First-principles data

r2SCAN+rVV10 gives Bi3 Hf4 Te1 in Pmmn a formation energy per atom of -0.42 eV/atom.
r2SCAN meta-GGA predicts that the (100) surface of Se1 Si1 U1 in I4/mmm (3.9 Å thick layer) has a DOS near EF (about ±0.2 eV) of 0.829 states/eV per atom, a spin polarization near EF of 47.34 % and a max. atomic spin moment ms of 2.167 Bohr magnetons.
r2SCAN meta-GGA gives Eu1 Mg1 Pd1 in Pnma a Eu 5d electron count per atom (filled states) of 1.8, a normalized first moment of the occupied Eu 5d projected density of states about EF of -2.17 eV, a Eu 4f electron count per atom (filled states) of 6.8, a normalized first moment of the occupied Eu 4f projected density of states about EF of -0.39 eV, a Pd 4d electron count per atom (filled states) of 9.5 and a normalized first moment of the occupied Pd 4d projected density of states about EF of -3.14 eV.
r2SCAN+U gives Fe1 O6 Ru1 Ti1 in P-31c an elastic modulus c11 of 365 GPa, an elastic modulus c12 of 141 GPa, an elastic modulus c13 of 131 GPa, an elastic modulus c33 of 249 GPa, an elastic modulus c44 of 105 GPa and an elastic modulus c15 of -12.1 GPa.
PBE0 gives Si on N's site next to interstitial O in beta-Si3N4 in P63/m (remark: Si_N–O_i can rearrange into a lower defect; the host may rearrange around O_i(-2)) a binding energy for Si_{N}^• + O_{i}′′ -> (Si_{N}–O_{i})′ (positive means attraction) of 3.26 eV and a binding energy for Si_{N}′ + O_{i}′′ -> (Si_{N}–O_{i})′′′ (positive means attraction) of -0.03 eV.
r2SCAN with HSE06 band edges predicts that Al on Zn's site in BaLa2ZnO5 in I4/mcm (in the growth that favours it most) (remark: further charges may be stable) has a midgap formation energy of -0.23 eV.
r2SCAN meta-GGA gives Au1 Ba4 In2 in I4/mmm a formation energy per atom of -0.52 eV/atom.
r2SCAN meta-GGA predicts that Li5CoN2Br in P4/mmm has a Co–N nearest-neighbor distance of 1.77 Å, a Li–N nearest-neighbor distance of 2.04 Å and a Li–Br nearest-neighbor distance of 2.84 Å.
SevenNet-0+D3(BJ) (machine-learned potential) predicts that Sb2S2Se in R-3m has a lowest zone-center optical phonon frequency (negative if imaginary) of 34.20 1/cm.
r2SCAN meta-GGA predicts that Mn1 V3 in R-3m has a DOS at the Fermi level of 0.77 per eV per atom.
DFT (PBEsol) predicts that Zn5SeTe4 in I-4 has a formation energy per atom of -0.45 eV/atom.
MS-PBEl gives Au1 Pd1 Sc1 Sn1 in F-43m a DOS near EF (about ±0.2 eV) of 0.394 states/eV per atom and a ⟨vF⟩ of 6.797 10⁵ m/s.
r2SCAN meta-GGA gives Cu1 P2 S6 in C2/c an elastic modulus c44 of 22.1 GPa, an elastic modulus c55 of 20.0 GPa, an elastic modulus c66 of 21.9 GPa, an elastic modulus c25 of 5.7 GPa and an elastic modulus c35 of -4.5 GPa.
r2SCAN meta-GGA gives Ag2 Cu1 In2 in C2/c a volume per atom of 18.7 Å³ per atom.
HSE06 hybrid DFT gives CuRuO4 in I41/a a computed E_gap of 0.00 eV.
r2SCAN+rVV10 predicts that NH4NbO(C2O4)2·4H2O in P2_1/m has a formation energy per atom of -1.23 eV/atom.
r2SCAN meta-GGA gives Au4 Ga1 Mg2 Y1 in R-3m a volume-normalised absorption cross-section of a small spherical particle in water over 400–700 nm of 14 μm²/μm³ and a volume-normalised absorption cross-section of a small spherical particle in water over 700–1350 nm of 4.0 μm²/μm³.
r2SCAN+rVV10 with HSE06 band edges predicts that a trigonal Si3N4(10-10)/Rh2O3(100) junction has a ΔEv (Si3N4 relative to Rh2O3) of 0.867 eV and a ΔEc (Si3N4 relative to Rh2O3) of 4.45 eV.
r2SCAN meta-GGA gives La8Au2Si in C2/m a Si 3p electron count per atom (filled states) of 2.8 and a normalized first moment of the occupied Si 3p projected density of states about EF of -2.04 eV.
vdW-DF2 predicts that WCrSi4C6 in P3m1 has a magnetic moment of 0.16 μB/atom.
HSE06 hybrid DFT predicts that LBO (LiB3O5) in Pna21 has a computed E_gap of 8.35 eV. In experiments on LiB3O5 (Pna21), the band gap is 7.78 eV (298 K, direct).
r2SCAN meta-GGA gives TaW2Mo in F-43m an average Bader volume per Ta atom of 14.3 Å³, an average Bader volume per W atom of 17.4 Å³ and an average Bader volume per Mo atom of 15.8 Å³.
r2SCAN meta-GGA gives the (0001) surface of Al4 Ce1 Ge2 Pt1 in R-3m (top layer Al, then Pt and, on the other side, top layer Al, then Ge) an average surface energy of 1.25 J/m² and a directionally averaged mean tensile surface stress f of 0.1 N/m.
r2SCAN meta-GGA predicts that Al1 Ge3 Ir4 La2 in P-4m2 has an absorptive part of the interband relative permittivity at 0.5 eV of 34, an absorptive part of the interband relative permittivity at 0.75 eV of 43, an absorptive part of the interband relative permittivity at 1 eV of 30, an absorptive part of the interband relative permittivity at 1.25 eV of 25, an absorptive part of the interband relative permittivity at 1.5 eV of 21 and an absorptive part of the interband relative permittivity at 2 eV of 14.